PBEsol gives Zn6TeSe5 (space group C2, #5) a volume of the conventional unit cell (Z = 2) of 501.4 Å³.
r²SCAN predicts that Ta2Mo (space group I4/mmm, #139) has a conventional cell volume (6 atoms) of 102.6 Å³.